Calculated properties

Compound  Symmetry  Functional  Result
Fr3CoF7  Pbam  r2SCAN+U  nearest neighbours (Co–F) 1.79 Å; nearest neighbours (Fr–F) 3.07 Å
FeBa3S5  Pnma  r2SCAN+rVV10  nearest neighbours (Fe–S) 2.17 Å; nearest neighbours (Ba–S) 3.06 Å
Fe2MnMgC  P4/mmm  r2SCAN meta-GGA  nearest neighbours (Fe–C) 1.94 Å; nearest neighbours (Mn–C) 2.03 Å; nearest neighbours (Mg–Mn) 2.74 Å
CuPt6CaB2  P6/mmm  r2SCAN meta-GGA  nearest neighbours (Pt–B) 2.15 Å; nearest neighbours (Ca–Cu) 2.79 Å